Simulation summary

## C5H11NO2 (Pnma)
r2SCAN+rVV10 results
2p-projected electron count per N site in the occupied bands: 2.4
normalized first moment of the occupied N 2p projected density of states about the VBM: -5.97 eV

## Ag2MnCr2Se6 (C2/m)
DFT-r2SCAN results
4d-projected electron count per Ag site in the occupied bands: 9.8
normalized first moment of the occupied Ag 4d projected density of states about the VBM: -3.91 eV
3d-projected electron count per Mn site in the occupied bands: 5.3
normalized first moment of the occupied Mn 3d projected density of states about the VBM: -3.73 eV
3d-projected electron count per Cr site in the occupied bands: 4.7
normalized first moment of the occupied Cr 3d projected density of states about the VBM: -2.41 eV